| formula | space group | theory | unit cell volume (hexagonal axes, 12 atoms) [Å³] | volume per atom [Å³] |
|---|---|---|---|---|
| GaTi2N | R-3m, rhombohedral | r2SCAN+rVV10 | 153.9 | 12.83 |